crystal, symmetry, theory, ΔHf [eV/atom]
rhombohedral Ca2MgSi3, R-3m, DFT (PBEsol), -0.34
AuGe4, Ccce, DFT (r2SCAN), 0.28